First-principles data

## RbMg3Co2In6 (space group P6/mmm, #191)
PBEsol+DMFT at 600 K with a fixed double counting results
magnetic ions' share of the states at the poorer edge of the gap by DMFT, taken as 0 if there is no gap or a wide band sets it: 0.0 %

## AlCu3 (space group P-6m2, #187), fixed NiCu3 cell
RPBE results
density of states within about 0.2 eV of the Fermi level: 0.257 states/eV per atom
mean Fermi velocity: 8.137 10⁵ m/s